formula	symmetry	theory	remark	result	experimental value
MnPt4 intermetallic	I4/m, #87	r²SCAN	-	maximum on-site magnetic moment 4.07 μ_B; volume magnetization μ_0M 0.00 T; spin polarization ratio at the Fermi energy (absolute value) 0.00 %; E(lowest non-FM order) − E(FM) -74 meV per magnetic atom	-
CrAgIn8 intermetallic	P4mm, #99	r²SCAN	-	maximum on-site magnetic moment 3.29 μ_B; volume magnetization μ_0M 0.00 T; spin polarization ratio at the Fermi energy (absolute value) 1 %	-
Bi6IO12	R-3, #148	r²SCAN+rVV10	the magnetic order is undecided	maximum on-site magnetic moment 0.11 μ_B; volume magnetization μ_0M 0.04 T	-
Fe3Co7 intermetallic	C2/m, #12	r²SCAN+rVV10	-	maximum on-site magnetic moment 3.00 μ_B; volume magnetization μ_0M 2.30 T; spin polarization ratio at the Fermi energy (absolute value) 62 %; E(lowest non-FM order) − E(FM) 162 meV per magnetic atom	Fe3Co7 (Im-3m): saturation magnetisation 1.933 T (298 K)
copper niobium oxide Cu2Nb2O7	P-1, #2	r²SCAN+U	the magnetic order is undecided	maximum on-site magnetic moment 0.71 μ_B; volume magnetization μ_0M 0.00 T; E(lowest non-FM order) − E(FM) -3 meV per magnetic atom	-
tantalum chromium gallium carbide Ta12CrGa5C6	P-62m, #189	PBEsol	the magnetic order is undecided	maximum on-site magnetic moment 1.01 μ_B; volume magnetization μ_0M 0.03 T; spin polarization ratio at the Fermi energy (absolute value) 10 %; E(lowest non-FM order) − E(FM) 0.0 meV per magnetic atom	-
Y12Co6Ag intermetallic	Im-3, #204	r²SCAN	-	maximum on-site magnetic moment 0.91 μ_B; volume magnetization μ_0M 0.02 T; spin polarization ratio at the Fermi energy (absolute value) 38 %; E(lowest non-FM order) − E(FM) 10 meV per magnetic atom	-
LiFeInWO6	P1	r²SCAN+U	-	maximum on-site magnetic moment 3.38 μ_B; volume magnetization μ_0M 0.00 T; E(lowest non-FM order) − E(FM) -4 meV per magnetic atom	-